Calculated properties

## O6 Pb1 Ru2 Sr1 (space group I-42m, No. 121)
RPBE results
remark: another spin order may be lower
magnetic moment: 2.95 μB per formula unit

## Mn4 O12 Tc3 Ti1 (space group R3c, No. 161)
r2SCAN+U results
magnetic moment: 0.00 μB per formula unit

## Al7 N12 Zr18 (space group Pmma, No. 51)
DFT-PBEsol results
net magnetic moment: 0.00 μB per formula unit

## orthorhombic barium carbonate (space group Pnma, No. 62)
r2SCAN+rVV10 results
total magnetic moment: 0.00 μB/formula unit

## Cu3 In3 N1 Tm3 (space group P-6, No. 174)
DFT-r2SCAN results
remark: 4f moments left out
total magnetic moment per formula unit: 0.00 μB

## Ca1 K2 O6 P2 (space group C2/m, No. 12)
DFT-r2SCAN results
magnetic moment: 0.00 μB per formula unit

## Ca1 Ga1 H1 Si1 (space group P3m1, No. 156)
r2SCAN+rVV10 results
net magnetic moment: 0.00 μB/formula unit

## O3 V1 Y1 (space group Pm-3m, No. 221)
PBEsol+U+SOC results
remark: doubtful
total magnetic moment per formula unit: 0.45 μB

## cubic perovskite barium zirconium oxide
DFT-HSE06 results
magnetic moment per formula unit: 0.00 μB

## Mo3 Na1 O6 (space group P2_1/m, No. 11)
r2SCAN+rVV10 results
total magnetic moment: 0.00 μB per formula unit

## Fe1 La3 Mn1 O14 Sb3 (space group R-3m, No. 166)
DFT-PBEsol results
remark: another spin order may be lower
magnetic moment: 9.00 μB/formula unit

## Zn3Al2S6 (space group R3)
r2SCAN+rVV10 results
net moment: 0.00 μB/formula unit

## Bi1 O22 Sr4 V6 W1 (space group P1, No. 1)
DFT-r2SCAN results
remark: the magnetic order is undecided
net magnetic moment: 3.00 μB per formula unit

## Fe1 Ni6 Zn5 (space group Cmmm, No. 65)
DFT-r2SCAN results
magnetic moment: 0.00 μB per formula unit

## Bi2 Nb2 Ta7 (space group I4/mmm, No. 139)
DFT-r2SCAN results
magnetic moment: 0.00 μB per formula unit

## caesium nickel chloride (space group R-3m, No. 166)
DFT (LDA) results
remark: another spin order may be lower
magnetic moment: 0.67 μB/formula unit